Computed values

Ni6GeSb [#25] by r2SCAN => width of hyperbolic range 0.00 eV, mean interband ε2 from 800 to 2500 nm 31
Sc6Ni5Pd [#65] by r2SCAN => width of hyperbolic range 0.00 eV, mean interband ε2 from 800 to 2500 nm 11
CaScGa3 [#63] by r2SCAN => width of hyperbolic range 0.00 eV, mean interband ε2 from 800 to 2500 nm 24
La2Pd9Ga [#65] by r2SCAN => width of hyperbolic range 0.00 eV, mean interband ε2 from 800 to 2500 nm 36
Ba2AgAu [Amm2] by r2SCAN => width of hyperbolic range 0.00 eV, mean interband ε2 from 800 to 2500 nm 21
Mg3Rh2ZnIn3 [#189] by r2SCAN => width of hyperbolic range 0.00 eV, mean interband ε2 from 800 to 2500 nm 48
NbNi6Zn5 [#10] by r2SCAN => width of hyperbolic range 0.00 eV, mean interband ε2 from 800 to 2500 nm 45
La3Ag4Al2 [#12] by r2SCAN => width of hyperbolic range 0.00 eV, mean interband ε2 from 800 to 2500 nm 41
AuInSb2 [#10] by r²SCAN+rVV10 => width of hyperbolic range 0.00 eV, mean interband ε2 from 800 to 2500 nm 66
YPtAsO [#129] by r2SCAN => width of hyperbolic range 0.89 eV, mean interband ε2 from 800 to 2500 nm 10
PtZn5 [#65] by r2SCAN => width of hyperbolic range 0.00 eV, mean interband ε2 from 800 to 2500 nm 36
YMg9Au3 [#12] by r2SCAN => width of hyperbolic range 0.00 eV, mean interband ε2 from 800 to 2500 nm 46
Sr2Pd6CuGe [C2/m] by r2SCAN => width of hyperbolic range 0.00 eV, mean interband ε2 from 800 to 2500 nm 20
YMnRu [Imma] by r2SCAN => width of hyperbolic range 0.00 eV, mean interband ε2 from 800 to 2500 nm 43
CaLaTeSe [R3m] by r²SCAN+rVV10 => width of hyperbolic range 0.00 eV, mean interband ε2 from 800 to 2500 nm 4.1
CaPd6Cu6 [Immm] by r2SCAN => width of hyperbolic range 0.00 eV, mean interband ε2 from 800 to 2500 nm 29
ScZrRh6 [P63/mmc] by r2SCAN => width of hyperbolic range 0.00 eV, mean interband ε2 from 800 to 2500 nm 68
Ni5Si2 [#66] by r2SCAN => width of hyperbolic range 0.00 eV, mean interband ε2 from 800 to 2500 nm 48
VMoSi [#189] by r2SCAN => width of hyperbolic range 0.00 eV, mean interband ε2 from 800 to 2500 nm 55
KMnTe2 [#119] by r²SCAN+rVV10 => width of hyperbolic range 0.00 eV, mean interband ε2 from 800 to 2500 nm 6.5
α-MnAs by r2SCAN => width of hyperbolic range 0.00 eV, mean interband ε2 from 800 to 2500 nm 38
Ba2Au4ZnGe3 [#115] by r2SCAN => width of hyperbolic range 0.00 eV, mean interband ε2 from 800 to 2500 nm 28
BaPdCu [P-6m2] by r2SCAN => width of hyperbolic range 0.00 eV, mean interband ε2 from 800 to 2500 nm 10
AuIn [Pnma] by r2SCAN => width of hyperbolic range 0.00 eV, mean interband ε2 from 800 to 2500 nm 58
SrMgPd [#129] by r2SCAN => width of hyperbolic range 0.00 eV, mean interband ε2 from 800 to 2500 nm 37
Sr5Ag4In [P4/mmm] by r2SCAN => width of hyperbolic range 0.00 eV, mean interband ε2 from 800 to 2500 nm 17
PtZnGa [#8] by r2SCAN => width of hyperbolic range 0.00 eV, mean interband ε2 from 800 to 2500 nm 31
Sn4SbTe2S [#10] by r²SCAN+rVV10 => width of hyperbolic range 0.00 eV, mean interband ε2 from 800 to 2500 nm 32
La4Sb2PTe [#10] by r²SCAN+rVV10 => width of hyperbolic range 0.00 eV, mean interband ε2 from 800 to 2500 nm 2.0
Au4In3 [#139] by r2SCAN => width of hyperbolic range 0.00 eV, mean interband ε2 from 800 to 2500 nm 70
Ta3NbPt [#11] by r2SCAN => width of hyperbolic range 0.00 eV, mean interband ε2 from 800 to 2500 nm 64
La2Ir3CuGe4 [P-4m2] by r2SCAN => width of hyperbolic range 0.00 eV, mean interband ε2 from 800 to 2500 nm 44